Within DFT (LDA), C$_{28}$H$_{16}$N$_{2}$ (space group C2/c) is found to have a unit-cell volume of 1713 Å³ and a number of atoms in the cell of 184. Within DFT-r2SCAN, Ag$_{4}$AuIn$_{4}$Li$_{5}$O$_{20}$Sc$_{6}$ (space group C2/m) is found to have a unit-cell volume of 980.8 Å³ and a number of formula units Z of 2. Within SevenNet-0 (machine-learned potential), C$_{4}$LaZr (space group C2/m) (remark: doubtful: it relaxed to a cell whose proportions differ from the given one's by over 8%) is found to have a unit-cell volume of 166.7 Å³, a number of atoms in the cell of 12 and a volume per atom of 13.89 Å³. Within r2SCAN+rVV10, Al$_{6}$Mn$_{5}$ (space group Immm) is found to have a unit-cell volume (22 atoms) of 309.5 Å³. PbS$_{2}$Sn (space group P2$_{1}$/m) was studied in r2SCAN+rVV10, where its unit-cell volume (Z = 2) equals 202.7 Å³. Ru$_{2}$TaV (space group P4/mmm) was studied in DFT-r2SCAN, where its unit-cell volume (4 atoms) equals 58.42 Å³. La8RuPd2C (space group P2/m) was studied in DFT-r2SCAN, where its unit-cell volume (12 atoms) equals 384.1 Å³. ordered Ga$_{0.5}$Al$_{0.5}$Sb (space group I$\bar{4}$2d) was studied in r2SCAN+rVV10, where its unit-cell volume (16 atoms) equals 461.1 Å³ and its volume per atom equals 28.82 Å³.